Calculated properties

Crystal, Symmetry, Functional, Cell volume V [Å³], Number of formula units Z
Pb6SSe2Te3, C2/m, PET-OMAD-S (machine-learned potential), 729.0, 2